DFT results

Compound & Symmetry & Theory & Result \\
\hline
tetragonal Os$_{6}$Ti$_{2}$Sc$_{6}$SrBaSb$_{2}$ & P4/nmm & r2SCAN & density ρ 8.65 g/cm3; energy relative to competing phases 4 meV atom⁻¹; crystal binding energy relative to isolated atoms 5.79 eV atom⁻¹; Fermi-level density of states 0.47 per eV per atom \\
cubic MnMoWTi & F-43m & r2SCAN & density ρ 10.9 g/cm3 \\
tetragonal Al$_{4}$Ir$_{3}$Ba & P4/mmm & SCAN & density ρ 9.25 g/cm3; Fermi-level density of states 0.46 per eV per atom \\
hexagonal NiHf$_{5}$Sb$_{3}$ & P6$_{3}$/mcm & PBEsol & density ρ 12.45 g/cm3; energy relative to competing phases -10 meV atom⁻¹; Fermi-level density of states 0.62 per eV per atom \\